Si, Ga_{i} diffusion, 1+ charge state | HSE | 3D migration energy barrier Em: 1.38 eV
Sr7Ba2 (P-31m), point defect H_{i}^{0}, 27-atom simulation cell | GGA-PBEsol | maximum local spin moment: 0.143 μB
Ir3CuZn4 (Pmmm) | SevenNet-0 (machine-learned potential) | V/N: 14 Å3/atom
Ba2C6N (P-3m1) | r²SCAN | magnetic moment per atom: 0.0 μB per atom